erbium magnesium selenide (Er₂MgSe₄) in Fd3̄m, Br replacing Se, in the growth that favours it most
functional: r²SCAN+rVV10 with HSE06 band edges
formation energy with the Fermi level at midgap: -0.47 eV

DyBi2O4I in P4/mmm, Dy on Bi's site, in the growth that favours it most
functional: r²SCAN with HSE06 band edges
formation energy with the Fermi level at midgap: 0.56 eV

Ca2MgAs2 in Cmc21, interstitial Mg, in the growth that favours it most
functional: r²SCAN+rVV10 with HSE06 band edges
remark: further charges may be stable
formation energy with the Fermi level at midgap: 0.29 eV

Tl₂SiS₃ in P1̄, S vacancy defect, site 2i at 0.13 0.51 0.23, in the growth that favours it most
functional: r²SCAN+rVV10 with HSE06 band edges
remark: further charges may be stable
formation energy with the Fermi level at midgap: 1.20 eV

PdSe₂O₅ in C2/c, F replacing O, site 8f at 0.13 0.23 0.13, in equilibrium with the phases into which the crystal would decompose
functional: r²SCAN+rVV10 with HSE06 band edges
formation energy with the Fermi level at midgap: 1.20 eV

RbAgSe4 in P212121, I on Se's site, site 4a at 0.19 0.86 0.1, in the growth that favours it most
functional: r²SCAN+rVV10 with HSE06 band edges
formation energy with the Fermi level at midgap: 1.29 eV

inverse spinel Zn₂SnO₄ in Imma, O vacancy defect, site 8h at 0 0.02 0.23, in the growth that favours it most
functional: r²SCAN with HSE06 band edges
remark: further charges may be stable
formation energy with the Fermi level at midgap: 0.24 eV

magnesium tin nitride (MgSnN₂) in I4̄2d, Al replacing Sn, in equilibrium with the phases into which the crystal would decompose
functional: r²SCAN with HSE06 band edges
remark: further charges may be stable
formation energy with the Fermi level at midgap: 1.67 eV

Zn₄TeSe₃ in R3m, Se-on-Te antisite defect, in the growth that favours it most
functional: r²SCAN+rVV10 with HSE06 band edges
remark: Its formation energy is below zero at every Fermi level, so either the crystal takes up this defect in bulk, or a competing phase that would limit it isn't listed
formation energy with the Fermi level at midgap: -0.19 eV

wurtzite ZnTe in P63mc, F on Te's site, in the growth that favours it most
functional: r²SCAN+rVV10 with HSE06 band edges
formation energy with the Fermi level at midgap: 2.03 eV

copper zinc aluminum sulfide (CuZn₂AlS₄) in I4̄2m, interstitial H, in the growth that favours it most
functional: r²SCAN with HSE06 band edges
formation energy with the Fermi level at midgap: 2.11 eV

GeSi₃ in P4̄m2, Sn replacing Ge, in the growth that favours it most
functional: r²SCAN with HSE06 band edges
formation energy with the Fermi level at midgap: 0.57 eV

Sr2GeSe4 in Ama2, Sr vacancy, site 4b at 0.25 0.19 0.45, in the growth that favours it most
functional: r²SCAN+rVV10 with HSE06 band edges
remark: further charges may be stable
formation energy with the Fermi level at midgap: 0.79 eV

chalcopyrite AgGaS₂ in I4̄2d, S self-interstitial, in the growth that favours it most
functional: r²SCAN with HSE06 band edges
formation energy with the Fermi level at midgap: 1.65 eV

potassium sodium telluride (KNaTe) in Pnma, F replacing Te, in the growth that favours it most
functional: r²SCAN+rVV10 with HSE06 band edges
formation energy with the Fermi level at midgap: 0.67 eV

Cu(C₄H₄N₂)(SCN) in P2₁, Si replacing N, site 2a at 0.23 0.88 0.29, in equilibrium with the phases into which the crystal would decompose
functional: r²SCAN+rVV10 with HSE06 band edges
formation energy with the Fermi level at midgap: 3.74 eV